Calculated properties

With r2SCAN+rVV10, we obtain for C6H6BrClKNO3S in P21/c a shortest N–Br bond length of 1.92 angstrom and a shortest K–O bond length of 2.68 angstrom. Calculations on V10Si6B in P-31m with DFT (r2SCAN) yield a shortest V–B bond length of 2.12 angstrom, a closest V–V contact distance of 2.41 angstrom and a shortest V–Si bond length of 2.47 angstrom. With DFT (r2SCAN), we obtain for WMo4Al in C2/m a closest Mo–Mo contact distance of 2.67 angstrom, a shortest W–Mo bond length of 2.72 angstrom and a shortest Mo–Al bond length of 2.74 angstrom. Calculations on Sc3AgO in Pm-3m with DFT (r2SCAN) yield a shortest Sc–O bond length of 2.19 angstrom and a shortest Sc–Ag bond length of 3.10 angstrom.